With r2SCAN, we obtain for β-BeLi<sub>2</sub>SiO<sub>4</sub> a static dielectric constant ε<sub>0</sub> of 6. With r²SCAN and HSE06, we obtain for OsKF<sub>6</sub> (space group R-3) a static dielectric constant ε<sub>0</sub> of 6.